Computed values

According to TM, Ga2MgTe4 (space group R-3m) (remark: doubtful: it includes the strain energy of another functional's geometry) has a ΔEf of -0.44 eV atom⁻¹.

According to r²SCAN, AlAsN2Ti4 (space group P-6m2) has an imaginary dielectric function ε2 (interband only) at 3 eV of 13 and an imaginary dielectric function ε2 (interband only) at 5 eV of 9.9.

According to r²SCAN+rVV10 with HSE06 band edges, an Al-for-Zn substitution in stannite-type Cu2SiTe4Zn (in the growth limit that most favours this defect) (remark: further charges may be stable) has a formation energy at the VBM for charge state +1 of 0.17 eV and a formation energy at the VBM for charge state 0 of 1.19 eV.

According to r²SCAN, La3PdRu2 (space group P4/mmm) has a shear modulus μ of 19.2 GPa, a modulus of elasticity in tension of 53.7 GPa, a negative ratio of transverse to axial strain of 0.40, a calculated density of 8.71 g/cm3, a bulk modulus under hydrostatic loading of 86.7 GPa and an A^U of 2.0.

According to Stillinger-Weber (force field), ordered ZnS0.25Se0.75 (space group Cm) has a cell volume per atom of 22.1 A^3/atom.

At the r²SCAN level, Ni5YZn7 (space group Imm2) shows a shear modulus μ of 55.2 GPa, a modulus of elasticity in tension of 145 GPa, a negative ratio of transverse to axial strain of 0.32, a calculated density of 7.99 g/cm3, a bulk modulus under hydrostatic loading of 132 GPa and an A^U of 0.93.

At the r²SCAN with HSE06 band edges level, the Zn vacancy in AgInS4Zn2 (space group I-42m) (in the growth limit that most favours this defect) (remark: further charges may be stable) shows a formation energy at the VBM for charge state +2 of 1.72 eV, a formation energy at the VBM for charge state +1 of 2.30 eV, a formation energy at the VBM for charge state 0 of 2.21 eV, a formation energy at the VBM for charge state -1 of 2.61 eV and a formation energy at the VBM for charge state -2 of 3.65 eV.

At the r²SCAN level, InLaMg (space group Imma) shows a volume-normalized absorption cross section of a small nanosphere in water (400–700 nm) of 19 μm²/μm³ and a volume-normalized absorption cross section of a small nanosphere in water (700–1350 nm) of 4.2 μm²/μm³.

According to Boltzmann equation in r²SCAN, CCaFO3Rb (space group P-62m) has a ⟨Γ/ω⟩ (phonon BTE, r2SCAN, 300 K) of 40.89 %.

At the HSE level, Al2Br2I6Mn (space group C2/m) shows a theoretical minimum vertical gap between the valence and conduction bands of 3.94 eV and a theoretical band gap with SOC of 3.69 eV.

According to r²SCAN, Au2ScZr (space group P4/mmm) has a zz component of the Sc electric-field-gradient tensor in its principal axis system of 0.84 ×10²¹ V/m², an EFG asymmetry parameter η at the Sc site of 0.00, a magnitude of CQ(Sc) of 4.45 MHz, a maximum scandium nuclear quadrupole resonance (NQR) frequency of 0.954 MHz, a zz component of the Zr electric-field-gradient tensor in its principal axis system of 1.26 ×10²¹ V/m² and an EFG asymmetry parameter η at the Zr site of 0.00.

According to r²SCAN, In2O3 (space group C2/m) has an average first-shell bond length around the In site of 2.234 Å.